Computed values

Compound, Space group, Functional, Remark, Result
cubic RuFe4Mn, No. 216, r²SCAN, -, cell volume (Z = 4) 304.8 Å³; volume per atom 12.70 Å³
orthorhombic BiNa2Cs, No. 59, PET-OMAD-S (machine-learned potential), -, cell volume (8 atoms) 316.5 Å³
W, -, PET-MAD-S 1.6 (machine-learned potential), -, cell volume 31.87 Å³; number of atoms in the cell 2
LiCrO2, Fd-3m, r2SCAN+U, -, cell volume (Z = 16) 556.8 Å³; volume per atom 8.700 Å³
orthorhombic Bi2LaSb2, No. 63, r2SCAN+rVV10, -, cell volume (20 atoms) 630.2 Å³
monoclinic V2Sr3O8, No. 12, PBEsol, doubtful: it relaxed to a cell whose proportions differ from the given one's by over 8%, cell volume 360.7 Å³; number of formula units Z 2
rhombohedral MgHgSe2, No. 160, vdW-DF, -, cell volume (hexagonal axes) 362.5 Å³; number of formula units Z 3
tetragonal CdHgLi2Sb2, No. 115, r2SCANh, -, cell volume 148.4 Å³; number of atoms in the cell 6; volume per atom 24.73 Å³
hexagonal LiCsS, No. 187, MACE-MPA-0 (machine-learned potential), -, cell volume (3 atoms) 84.16 Å³
monoclinic SnNi4Ge2Si, No. 6, r²SCAN, -, cell volume 110.9 Å³; number of atoms in the cell 8
monoclinic RhSbTe, No. 14, r²SCAN, -, cell volume (Z = 4) 277.9 Å³
orthorhombic Ti2ZrMoSi4, No. 47, WC, -, cell volume 121.4 Å³; number of atoms in the cell 8
monoclinic AuAgK4P2, No. 12, PBE+D3(BJ), -, cell volume (16 atoms) 427.2 Å³
cubic NaK3Br4, No. 221, PET-OMAD-S (machine-learned potential), -, cell volume 265.9 Å³; number of formula units Z 1; volume per atom 33.23 Å³
tetragonal CdAs2, No. 92, HSE06, -, cell volume 661.5 Å³; number of atoms in the cell 24; volume per atom 27.56 Å³
cubic Ga4Sb3As, No. 215, PBE, -, cell volume (8 atoms) 227.2 Å³